Formula, Symmetry, Case, Theory, Spatial walk-off in the optimum phase-matching direction for SHG of 1550 nm light [degrees], Optical birefringence at 1550 nm, Shortest phase-matching SHG output wavelength [nm]
SrSn2Cl6, P3, wavelength: 1550, "crystal optics for second-harmonic generation (r2SCAN+rVV10's bands, shifted to HSE06's gap)", 2.5, 0.088, 483